Computed values

rhombohedral VRuF₆ (R3̄) | DFT-HSE06 | total magnetic moment: 1.00 μB per formula unit
rhombohedral Co₂In₂Cr₇S₁₆ (R3m) | DFT-r2SCAN | total magnetic moment: 18.00 μB per formula unit
V3S4 (C2/m) | DFT (LDA) (remark: other calculations of this phase find no net moment) | total magnetic moment: 1.88 μB per formula unit
MoPt2-type VPt₂ | DFT (LDA) | total magnetic moment: 0.00 μB per formula unit